DFT results

formula & symmetry & case & functional & result \\
\hline
NbCaO$_{3}$ & Pnma, no. 62 & neutral O monovacancy, site 8d at 0.2 0.54 0.7, O-rich & r2SCAN meta-GGA & ΔE$_{f}$ without atomic relaxation 6.52 eV \\
LiBa2Cu3O6 & Fmmm & - & r2SCAN meta-GGA & shortest Cu–O distance 1.83 Å; shortest Li–O distance 2.24 Å; shortest Ba–O distance 2.71 Å \\